Calculated properties

When SrCa2MoN4 [Pmn21] is calculated with DFT-HSE06, the theoretical smallest direct gap is 3.736 eV.